Calculated properties

Crystal & Space group & Case & Functional & Remark & Result \\
\hline
RaSr$_3$ & Pm$\bar{3}$m, No. 221 & - & PBEsol with the coupling to phonons & - & linear specific heat coefficient 10.25 mJ/(mol K²) \\
Na$_2$OsF$_6$ & P$\bar{3}$1m, No. 162 & - & r2SCAN+rVV10 & - & ρ$_{calc}$ 4.97 g/cm3; energy relative to competing phases 29 meV/atom; atomization energy per atom 4.24 eV per atom \\
PbSn$_2$ & Fm$\bar{3}$m, No. 225 & - & DFT (PBEsol) & without LO-TO splitting & highest phonon wavenumber at q = 0 (without LO–TO splitting) 95 cm⁻¹ \\
Th2Zr3Si4 & P21/c & - & DFT (r2SCAN) & - & rms electron velocity at the Fermi level 2.41 10⁵ m/s; intermediate-to-minimum plasma frequency ratio 1.3 \\
LiNbN2 & Pmma & - & DFT (r2SCAN) & - & ρ$_{calc}$ 4.58 g/cm3; energy relative to competing phases 15 meV/atom; atomization energy per atom 5.52 eV per atom \\
TiWC$_2$ & P$\bar{6}$m2, No. 187 & - & DFT (PBEsol) & - & mean density of states in a window of roughly ±0.2 eV centred on E$_F$ 0.524 states/eV per atom \\
VNi$_5$Co$_4$ & P4/mmm, No. 123 & - & PET-OMat-S (machine-learned potential) & - & stiffness matrix element C11 159.2 GPa; stiffness matrix element C12 251.7 GPa; stiffness matrix element C13 138.3 GPa; stiffness matrix element C33 319.5 GPa; stiffness matrix element C44 104.3 GPa \\
Sb$_2$O$_2$(SO$_4$) & P2$_1$2$_1$2, No. 18 & NM calculation & DFT (PBE) & - & E$_{form}$ -1.31 eV per atom \\